Calculated properties

DFT-r2SCAN predicts that Ti2WMo3Re4 in R-3m has a theoretical density of 14.33 g cm⁻³, a decomposition energy (negative if stable) of 53 meV/atom, an E_coh per atom of 6.68 eV atom⁻¹ and a Fermi-level density of states of 0.40 per eV per atom.